Simulation summary

1. ZnHfN2(320) surface in Pna2_1, no. 33: DFT-r2SCAN (remark: may be polar) surface energy σ 1.96 J/m²